Simulation summary

compound & space group & system & method & remark & result \\
\hline
C$_{10}$H$_{10}$ClN$_3$O$_2$S & Cc & - & hybrid DFT (HSE06) & - & calculated E$_g$^dir 4.85 eV; calculated E$_g$^SOC 4.80 eV \\
In$_6$WO$_{12}$ & R$\bar{3}$ & O-site vacancy, 18f lattice site located at 0.02, 0.18, 0.88 & r2SCAN with HSE06 band edges & further charges may be stable & emission linewidth at 300 K for hole capture by the +1 charge state 0.67 eV \\
Mn$_2$Ni$_3$Ir$_3$ & Pmmm & - & DFT (r2SCAN) & - & zz component of the Mn electric-field-gradient tensor in its principal axis system 1.24 ×10²¹ V/m²; Mn quadrupolar coupling constant C$_Q$ (absolute value) 9.87 MHz; highest Mn NQR frequency 2.93 MHz \\
silver trifluoromethanesulfonate & R$\bar{3}$ & - & r2SCAN+rVV10 & - & VB1–VB2 splitting 0.34 eV \\
Na$_6$LaBi$_3$ & R$\bar{3}$m & - & hybrid DFT (HSE06) & - & calculated energy gap 0.70 eV \\
Tl$_3$LaNp$_2$Te$_6$ & C2/m & - & r2SCAN+rVV10 & - & maximum local spin magnetic moment μ$_{spin}$ within a sphere 3.83 μB \\
A-lanthana & - & Sr–Zr complex ($\mathrm{Sr_{La}}$–$\mathrm{Zr_{La}}$) & hybrid DFT (HSE06) & the host may rearrange around Sr_La–Zr_La(+1) & pairing energy (($\mathrm{Sr_{La}}$–$\mathrm{Zr_{La}}$)$^{1+}$ from $\mathrm{Sr_{La}}^{0}$ + $\mathrm{Zr_{La}}^{1+}$, energy released on pairing) 0.49 eV \\
K$_4$HfTe$_4$ & P4$_2$/nmc & - & r2SCAN+rVV10 & - & occupied Te 5p band center relative to the valence band maximum -1.10 eV \\